With r2SCAN with HSE06 band edges, we obtain for substitutional fluorine on the oxygen site in CsTaB2O6 in Pmn21, No. 31 (site 2a at 0 0.04 0.38, in the growth that favours it most) (remark: further charges may be stable) a formation energy E_f of the defect with charge +1 for a Fermi level at the top of the valence band of -3.95 eV and a formation energy E_f of the defect with charge 0 for a Fermi level at the top of the valence band of 0.36 eV. With r2SCAN+rVV10 with HSE06 band edges, we obtain for a selenium antisite on the sulfur site in HgCdSeS in R3m, No. 160 (in the growth that favours it most) (remark: Its formation energy is below zero at every Fermi level, so either the crystal takes up this defect in bulk, or a competing phase that would limit it isn't listed) a formation energy E_f of the defect with charge 0 for a Fermi level at the top of the valence band of -0.11 eV. With r2SCAN with HSE06 band edges, we obtain for a bismuth vacancy in Ag3BiCd2O6 in C2/m, No. 12 (in equilibrium with the phases into which the crystal would decompose) a formation energy E_f of the defect with charge +1 for a Fermi level at the top of the valence band of 6.10 eV, a formation energy E_f of the defect with charge 0 for a Fermi level at the top of the valence band of 6.59 eV and a formation energy E_f of the defect with charge -1 for a Fermi level at the top of the valence band of 7.66 eV. Calculations on Al on Zr's site in ZrOTe in P4/nmm (in the growth that favours it most) with r2SCAN+rVV10 with HSE06 band edges yield a formation energy E_f of the defect with charge +1 for a Fermi level at the top of the valence band of 1.77 eV and a formation energy E_f of the defect with charge -1 for a Fermi level at the top of the valence band of 2.34 eV. With r2SCAN with HSE06 band edges, we obtain for Ta on Ag's site in AgTaO3 in R-3c (in equilibrium with the phases into which the crystal would decompose) (remark: further charges may be stable) a formation energy E_f of the defect with charge +4 for a Fermi level at the top of the valence band of -3.82 eV, a formation energy E_f of the defect with charge +1 for a Fermi level at the top of the valence band of 6.27 eV and a formation energy E_f of the defect with charge 0 for a Fermi level at the top of the valence band of 9.64 eV. Calculations on a sulfur vacancy in CoAsS in Pmn21, No. 31 (in the growth that favours it most) with r2SCAN with HSE06 band edges yield a formation energy E_f of the defect with charge 0 for a Fermi level at the top of the valence band of 2.28 eV, a formation energy E_f of the defect with charge -1 for a Fermi level at the top of the valence band of 2.52 eV, a formation energy E_f of the defect with charge -2 for a Fermi level at the top of the valence band of 3.52 eV and a formation energy E_f of the defect with charge -3 for a Fermi level at the top of the valence band of 4.85 eV. Calculations on substitutional oxygen on the fluorine site in fluorite CaF2 (in the growth that favours it most) with r2SCAN with HSE06 band edges yield a formation energy E_f of the defect with charge +3 for a Fermi level at the top of the valence band of -0.65 eV, a formation energy E_f of the defect with charge +1 for a Fermi level at the top of the valence band of -0.22 eV, a formation energy E_f of the defect with charge 0 for a Fermi level at the top of the valence band of 1.66 eV and a formation energy E_f of the defect with charge -1 for a Fermi level at the top of the valence band of 5.82 eV. With r2SCAN with HSE06 band edges, we obtain for an oxygen self-interstitial in spinel Mg2GeO4 (in the growth that favours it most) (remark: further charges may be stable) a formation energy E_f of the defect with charge +1 for a Fermi level at the top of the valence band of 2.67 eV, a formation energy E_f of the defect with charge 0 for a Fermi level at the top of the valence band of 3.99 eV, a formation energy E_f of the defect with charge -1 for a Fermi level at the top of the valence band of 8.32 eV and a formation energy E_f of the defect with charge -2 for a Fermi level at the top of the valence band of 12.48 eV. Calculations on Cl on O's site in La2Zr2O7 in Fd-3m (site 48f at 0.42 0.12 0.12, in the growth that favours it most) with r2SCAN with HSE06 band edges (remark: further charges may be stable) yield a formation energy E_f of the defect with charge +1 for a Fermi level at the top of the valence band of -2.22 eV. Calculations on a rubidium antisite on the strontium site in Rb2SrThS4 in P2/m, No. 10 (in the growth that favours it most) with r2SCAN+rVV10 with HSE06 band edges (remark: further charges may be stable) yield a formation energy E_f of the defect with charge +1 for a Fermi level at the top of the valence band of 1.52 eV, a formation energy E_f of the defect with charge 0 for a Fermi level at the top of the valence band of 1.39 eV and a formation energy E_f of the defect with charge -1 for a Fermi level at the top of the valence band of 2.20 eV. With r2SCAN with HSE06 band edges, we obtain for substitutional praseodymium on the magnesium site in clinoenstatite (MgSiO3) (site 4e at 0.24 0.01 0.46, in the growth that favours it most) a formation energy E_f of the defect with charge +1 for a Fermi level at the top of the valence band of -2.69 eV, a formation energy E_f of the defect with charge 0 for a Fermi level at the top of the valence band of 3.09 eV, a formation energy E_f of the defect with charge -1 for a Fermi level at the top of the valence band of 8.87 eV, a formation energy E_f of the defect with charge -2 for a Fermi level at the top of the valence band of 16.14 eV and a formation energy E_f of the defect with charge -3 for a Fermi level at the top of the valence band of 22.52 eV. With r2SCAN with HSE06 band edges, we obtain for a cesium vacancy in Cs4Mg3H10 in Cmce, No. 64 (site 8f at 0 0.05 0.36, in equilibrium with the phases into which the crystal would decompose) a formation energy E_f of the defect with charge +1 for a Fermi level at the top of the valence band of 0.46 eV and a formation energy E_f of the defect with charge -1 for a Fermi level at the top of the valence band of 4.25 eV. Calculations on substitutional aluminum on the tin site in dolomite-type MgSn(BO3)2 (in the growth that favours it most) with r2SCAN with HSE06 band edges (remark: further charges may be stable) yield a formation energy E_f of the defect with charge -1 for a Fermi level at the top of the valence band of 3.44 eV. With r2SCAN with HSE06 band edges, we obtain for a tantalum vacancy in Ca4Ta2O9 in P21/c, No. 14 (site 4e at 0.17 0.51 0.34, in the growth that favours it most) a formation energy E_f of the defect with charge -4 for a Fermi level at the top of the valence band of 15.95 eV and a formation energy E_f of the defect with charge -5 for a Fermi level at the top of the valence band of 18.71 eV. With r2SCAN+rVV10 with HSE06 band edges, we obtain for a selenium vacancy in Mg3Te2Se in Cc, No. 9 (in the growth that favours it most) (remark: further charges may be stable) a formation energy E_f of the defect with charge +2 for a Fermi level at the top of the valence band of -1.20 eV, a formation energy E_f of the defect with charge +1 for a Fermi level at the top of the valence band of 0.34 eV, a formation energy E_f of the defect with charge 0 for a Fermi level at the top of the valence band of 1.70 eV, a formation energy E_f of the defect with charge -1 for a Fermi level at the top of the valence band of 4.65 eV and a formation energy E_f of the defect with charge -2 for a Fermi level at the top of the valence band of 8.24 eV. Calculations on interstitial H in Y2Mo3O12 in Pba2 (in the growth that favours it most) with r2SCAN with HSE06 band edges yield a formation energy E_f of the defect with charge +1 for a Fermi level at the top of the valence band of -2.40 eV, a formation energy E_f of the defect with charge 0 for a Fermi level at the top of the valence band of 1.74 eV and a formation energy E_f of the defect with charge -1 for a Fermi level at the top of the valence band of 6.17 eV.